Computed values

Formula, Space group, Case, Theory, Remark, Result
YbBe2Si2, P4/nmm, -, r2SCAN, -, interband ε2 (0.5 eV) 35; interband ε2 (0.75 eV) 37; interband ε2 (1 eV) 52; interband ε2 (1.25 eV) 21; interband ε2 (1.5 eV) 19; interband ε2 (2 eV) 21
InAlO3, Pmn21, -, PBEsol, without LO-TO splitting, top optical phonon 1048 cm-1
Ba2PtAu2, Amm2, -, r2SCAN, -, energy of formation -0.80 eV/atom
α-strontium metasilicate, -, -1.6% equibiaxial strain in (100), r2SCAN, -, lowest optical phonon at the zone centre (negative if imaginary) 91.54 cm⁻¹
NiFe2Ti3(PO4)6, P1, -, HSE06, -, computed least direct gap 2.41 eV
BaB5O7N, P21, -, r2SCAN, -, volume 8.4 Å³/atom
CaMn4Ge6, I-42m, "(001) surface, 8.7 Å film", r2SCAN, doubtful, work function 4.84 eV
MgIr4B4, P42/n, -, r2SCAN, -, elastic constant (C16) 11.6 GPa
Cu3Au3Zn2, Immm, -, r2SCAN, -, unscreened plasma energy of free electrons 7.14 eV; least unscreened plasma energy over polarisations 6.24 eV; plasmonic quality −ε1/ε2 at 633 nm 3.2; sunlight absorbed by an opaque piece 20 %; daylight through a 10 nm film 46 %; width of hyperbolic range 0.00 eV
Tl2YBiS4, P2/m, -, r²SCAN+SOC, -, valence spin splitting 0.00 meV; valence spin splitting coefficient α 0.00 eV Å; conduction spin splitting 0.00 meV; conduction spin splitting coefficient α 0.00 eV Å
strontium metaniobate, C2/m, -, r2SCAN, -, elastic constant (C46) 15.2 GPa
Rh2Pd3Pt3, Immm, -, r2SCAN, -, "electrons per atom (filled shells, Rh 4d) 8.1; band centre from the Fermi level (filled shells, Rh 4d) -2.80 eV; electrons per atom (filled shells, Pd 4d) 9.2; band centre from the Fermi level (filled shells, Pd 4d) -2.97 eV; electrons per atom (filled shells, Pt 5d) 8.9; band centre from the Fermi level (filled shells, Pt 5d) -3.23 eV"